PaHSeBr (R3m) by r2SCAN+rVV10 -> log moment slope with log volume 0.03, hydrostatic bulk modulus 28.5 GPa
NiRhPt (Cm) by r²SCAN -> log moment slope with log volume 2.32, hydrostatic bulk modulus 235 GPa
MoCrAl (I4mm) by r²SCAN -> log moment slope with log volume 2.87, hydrostatic bulk modulus 158 GPa
Ni5Ge (C2/m) by r²SCAN -> log moment slope with log volume 2.34, hydrostatic bulk modulus 211 GPa
Zr6FeRu5 (Immm) by r²SCAN -> log moment slope with log volume 3.00, hydrostatic bulk modulus 180 GPa
La2Y9Sc (P4/mmm) by r²SCAN -> log moment slope with log volume 0.73, hydrostatic bulk modulus 37.3 GPa
Ca3La4Co2 (C2/m) by r²SCAN -> log moment slope with log volume 8.67, hydrostatic bulk modulus 18.9 GPa
Ni5Sn (Cmmm) by r²SCAN -> log moment slope with log volume 2.11, hydrostatic bulk modulus 189 GPa